Within r2SCAN, Ca2Hf7O16 (space group R-3) is found to have a bulk modulus of 195 GPa.
Within r2SCAN, TiU2 (space group P6/mmm, No. 191) is found to have a bulk modulus of 138 GPa.
Within r2SCAN, SnCu2Se2Br2 (space group R-3m, No. 166) is found to have a bulk modulus of 26 GPa.
Within r2SCAN+rVV10, Sb2SeS2 (space group C2/m, No. 12) is found to have a bulk modulus of 24 GPa.
Within PBEsol, Al8GaInAs4P6 (space group Pm, No. 6) is found to have a bulk modulus of 78 GPa.
PtPdGe (space group P4/nmm, No. 129) was studied in PBEsol, where its bulk modulus equals 185 GPa.
Ni3MgCaB (space group P6/mmm, No. 191) was studied in r2SCAN, where its bulk modulus equals 103 GPa.
ZnK3H5 (space group I4/mcm, No. 140) was studied in r2SCAN, where its bulk modulus equals 18 GPa.